Computed values

1. La3Ag2Zn2Si4 (Immm): r²SCAN C44 63.4 GPa, C55 71.8 GPa, C66 58.8 GPa
2. Ca2RhPtSn4 (Amm2): r²SCAN C44 32.8 GPa, C55 33.4 GPa, C66 63.9 GPa
3. PdAu2F8 (P21/c): r²SCAN C11 31.4 GPa, C12 16.3 GPa, C13 17.2 GPa, C22 87.2 GPa, C23 30.5 GPa, C33 54.5 GPa
4. Pb2SiO4 (lead orthosilicate) (P-1): r²SCAN C11 97.3 GPa, C12 30.0 GPa, C13 22.8 GPa, C22 104 GPa, C23 20.8 GPa, C33 123 GPa
5. C6H12Li2O12S2 (P-1): r²SCAN+rVV10 C44 12.6 GPa, C55 29.0 GPa, C66 17.8 GPa, C14 -0.6 GPa, C15 -10.7 GPa, C16 12.2 GPa
6. Al9Mg2Ni3 (C2/c): r²SCAN C44 52.2 GPa, C55 62.0 GPa, C66 49.8 GPa, C15 14.7 GPa, C25 -11.2 GPa, C35 1.9 GPa
7. ordered Ga0.5Al0.5Cl2 (Pnna): r²SCAN+rVV10 C11 32.5 GPa, C12 12.9 GPa, C13 9.7 GPa, C22 24.8 GPa, C23 7.4 GPa, C33 28.5 GPa
8. BCoLaN (P4/nmm): r²SCAN C11 259 GPa, C12 139 GPa, C13 119 GPa, C33 277 GPa, C44 71.0 GPa, C66 121 GPa
9. F4Fr2Hg (I4/mmm): r²SCAN C11 52.2 GPa, C12 16.2 GPa, C13 24.0 GPa, C33 57.4 GPa, C44 6.7 GPa, C66 11.0 GPa
10. Ca2Ni2Ga (Immm): r²SCAN C11 131 GPa, C12 52.1 GPa, C13 35.4 GPa, C22 93.6 GPa, C23 28.8 GPa, C33 91.6 GPa
11. Al10O19Si2 (Pm): r²SCAN C44 87.3 GPa, C55 70.1 GPa, C66 69.5 GPa, C15 6.4 GPa, C25 -3.6 GPa, C35 9.0 GPa
12. Ir3PdSn4 (P2/m): r²SCAN C44 28.2 GPa, C55 89.2 GPa, C66 89.6 GPa, C15 2.2 GPa, C25 -0.2 GPa, C35 2.7 GPa
13. Bi2CaO6 (P-31m): r²SCAN C11 200 GPa, C12 104 GPa, C13 53.6 GPa, C33 90.7 GPa, C44 41.9 GPa, C15 7.3 GPa
14. N3SnTh3 (C2/m): r²SCAN C46 4.9 GPa
15. CuS3SmSr (Pnma): r²SCAN C44 39.9 GPa, C55 24.4 GPa, C66 35.4 GPa
16. AsCsCu (C2/m): r²SCAN+rVV10 C46 5.2 GPa
17. CaPPd (Pmc21): r²SCAN C11 129 GPa, C12 38.1 GPa, C13 41.2 GPa, C22 210 GPa, C23 77.1 GPa, C33 178 GPa
18. S2SeSn3 (P-3m1): r²SCAN+rVV10 C11 101 GPa, C12 30.2 GPa, C13 45.5 GPa, C33 85.1 GPa, C44 51.9 GPa, C14 22.4 GPa
19. INbS4 (C2/c): r²SCAN+rVV10 C11 24.1 GPa, C12 7.8 GPa, C13 18.9 GPa, C22 27.7 GPa, C23 7.7 GPa, C33 123 GPa
20. Al4IrPtSc2 (Amm2): r²SCAN C11 160 GPa, C12 112 GPa, C13 78.6 GPa, C22 211 GPa, C23 81.8 GPa, C33 200 GPa
21. AlO3V (P-1): r²SCAN+U C11 406 GPa, C12 164 GPa, C13 154 GPa, C22 398 GPa, C23 150 GPa, C33 414 GPa
22. ScTe3Y (P21/m): r²SCAN+rVV10 C44 21.4 GPa, C55 17.6 GPa, C66 19.1 GPa, C15 1.4 GPa, C25 2.0 GPa, C35 9.2 GPa
23. Ta7B4C4 (Immm): r²SCAN C11 603 GPa, C12 205 GPa, C13 163 GPa, C22 578 GPa, C23 174 GPa, C33 625 GPa
24. Hf2TiS6 (C2/m): r²SCAN+rVV10 C11 39.6 GPa, C12 15.8 GPa, C13 29.7 GPa, C22 153 GPa, C23 22.0 GPa, C33 110 GPa